Calculated properties

alpha-CsB5O8(001), outermost layer half a layer of O, subsurface 2 O, half a layer of B, B, half a layer of B, half a layer of O and O, from the bulk band edges by HSE06 → conduction band minimum below the vacuum level 1.86 eV